## double perovskite NbInCa2O6
B3LYP results
unit cell volume: 255.0 Å³
number of atoms in the cell: 20

## Mg4PbSeTe4 (R3m, rhombohedral)
DFT-PBEsol results
unit cell volume (hexagonal axes, 30 atoms): 1017 Å³
volume per atom: 33.90 Å³

## Ge2BiSbTe5 (R3m, rhombohedral)
vdW-DF-cx results
unit cell volume (hexagonal axes, Z = 3): 853.2 Å³

## GaTi2Zr2C3 (P63/mmc, hexagonal)
DFT-r2SCAN results
unit cell volume (Z = 2): 216.8 Å³

## Al15Ga16Si2As31 (Cm, monoclinic)
r²SCANh results
unit cell volume (Z = 2): 2898 Å³

## MoScB4 (Immm, orthorhombic)
DFT-r2SCAN results
unit cell volume (12 atoms): 109.3 Å³

## Sc3Y5S8 (R-3m, rhombohedral)
DFT-r2SCAN results
unit cell volume (hexagonal axes): 952.3 Å³
number of formula units Z: 3

## Ni3N (P6322, hexagonal)
DFT-r2SCAN results
unit cell volume: 76.80 Å³
number of formula units Z: 2
volume per atom: 9.600 Å³

## Li5MnO3 (C2/m)
DFT-PBE results
unit cell volume: 338.0 Å³
number of formula units Z: 4
volume per atom: 9.390 Å³

## V2PtS6 (C2/m, monoclinic)
r²SCAN+D3(BJ) results
unit cell volume (Z = 2): 312.5 Å³

## WTa2C3 (I4/mmm, tetragonal)
DFT-r2SCAN results
unit cell volume: 130.4 Å³
number of atoms in the cell: 12
volume per atom: 10.87 Å³

## K2SrPbI6 (Fm-3m)
DFT-PBEsol results
unit cell volume (Z = 4): 1990 Å³
volume per atom: 49.76 Å³

## SnO2 (I4/m, tetragonal)
vdW-DF-cx results
unit cell volume: 377.6 Å³
number of atoms in the cell: 24

## Cu8BaTe6S (Pm-3, cubic)
DFT-r2SCAN results
unit cell volume (Z = 1): 346.7 Å³

## NiAs-type TiS
r²SCAN+rVV10 results
unit cell volume (Z = 2): 59.00 Å³

## K2NaPuF6 (Fm-3m)
DFT-r2SCAN results
unit cell volume (Z = 4): 715.2 Å³